First-principles data

## tetragonal Bi$_{2}$O$_{3}$ (space group P$\bar{4}$2$_{1}$c, No. 114)
r2SCAN results
Bi-projected ⟨ω$_{ph}$⟩: 107 cm⁻¹
O-projected ⟨ω$_{ph}$⟩: 351 cm⁻¹

## Fm-3m SrO(100) on I4/mmm Ba4As2O(001)
r2SCAN+rVV10 results
interface separation energy: 0.526 J/m2
minimum distance across the interface d$_{min}$: 2.70 Å
interface dipole (ID): -0.767 eV

## B2 RhAl (space group Pm$\bar{3}$m, No. 221), under biaxial strain of -1.5% in the (001) plane
PBEsol results
volume: 13.1 Å³ per atom

## tetragonal Nb$_{4}$Fe$_{4}$Si$_{7}$ (space group I4/mmm, No. 139)
r2SCAN results
formation energy from the elements: -0.53 eV per atom

## orthorhombic Ba(ClO$_{4}$)$_{2}$ (space group Fddd, No. 70)
r2SCAN + spin-orbit coupling results
magnitude of the valence-band spin splitting: 0.00 meV
valence-band spin-splitting coefficient α: 0.00 eV Å
SOC-induced conduction-band spin splitting: 0.00 meV
spin-splitting coefficient α$_{CB}$: 0.00 eV Å

## hexagonal AgCuAl$_{2}$O$_{4}$ (space group P$\bar{6}$m2, No. 187), H interstitial, in the growth regime where the defect forms most readily
r2SCAN with HSE06 band edges results
ΔE$_{f}$(q = 0) with the Fermi energy at the VBM: 2.03 eV
ΔE$_{f}$(q = -1) with the Fermi energy at the VBM: 4.28 eV

## CuZn2AlTe4 (space group I-42m), Co on Zn's site
r2SCAN+rVV10 with HSE06 band edges results
ZPL energy for hole capture by the -1 charge state: 1.29 eV
E$_{rel}$ (h⁺ capture at q = -1): 0.13 eV
mean phonon energy E$_{ph}$ for capture of a hole by the -1 charge state: 21 meV
S (Huang–Rhys, lower bound) for h⁺ capture at q = -1: 6.1
classical barrier for nonradiative hole capture in charge state -1: 2.57 eV
peak photon energy emitted if hole capture by the -1 charge state is radiative: 1.16 eV

## In$_{2}$O$_{3}$-GeO$_{2}$-WO$_{3}$-Ga$_{2}$O$_{3}$ glass (37.1 mol% In$_{2}$O$_{3}$, 18.6 mol% WO$_{3}$ and 5.7 mol% Ga$_{2}$O$_{3}$, balance GeO$_{2}$)
r2SCAN with HSE06's shift results
remark: a learned potential made the glass
calculated Tauc-plot optical bandgap: 3.44 eV
index of refraction (n) for 633 nm light: 1.962

## SmNi₂Si₂ (space group I4/mmm)
r2SCAN results
elastic stiffness constant C$_{11}$: 253 GPa
elastic stiffness constant C$_{12}$: 72.4 GPa
elastic stiffness constant C$_{13}$: 100 GPa
elastic stiffness constant C$_{33}$: 222 GPa
elastic stiffness constant C$_{44}$: 91.3 GPa
elastic stiffness constant C$_{66}$: 60.0 GPa

## GeSi7 (space group P-43m)
r2SCAN + spin-orbit coupling results
remark: The undoped crystal's own electrons and holes change the coefficient by 10 μV/K or more up to 10¹⁸ per cm³ at 600 K and up to 10¹⁹ at 900 K, and the second set's often at heavier doping and lower temperature too. Those values hang on the gap, and on giving electrons and holes the same relaxation time. r2SCAN usually makes a gap too narrow. HSE06 gives these bands a gap of 0.94 eV
ratio of electrical conductivity to relaxation time at 300 K without doping: 2.6e-05 ×10¹⁸ per Ω m s
ratio of electrical conductivity to relaxation time at 600 K without doping: 0.021 ×10¹⁸ per Ω m s
ratio of electrical conductivity to relaxation time at 900 K without doping: 0.28 ×10¹⁸ per Ω m s

## NiCoTe6 (space group R-3)
r2SCAN results
elastic stiffness constant C$_{11}$: 117 GPa
elastic stiffness constant C$_{12}$: 32.9 GPa
elastic stiffness constant C$_{13}$: 53.0 GPa
elastic stiffness constant C$_{33}$: 113 GPa
elastic stiffness constant C$_{44}$: 12.6 GPa
elastic stiffness constant C$_{14}$: 7.6 GPa

## hexagonal Ba$_{2}$Ga$_{3}$Si (space group P6/mmm, No. 191), under biaxial strain of -1% in the (11$\bar{2}$0) plane
r2SCAN results
lattice constant a: 8.609 Å
c-axis lattice parameter: 5.079 Å
crystallographic density D$_{x}$: 5.179 g cm⁻³
average nearest-neighbor distance ⟨d$_{NN}$⟩: 2.826 Å
shortest center-to-vertex distance in the Ba coordination polyhedron: 3.537 Å
longest Ba bond length in the first coordination shell: 3.584 Å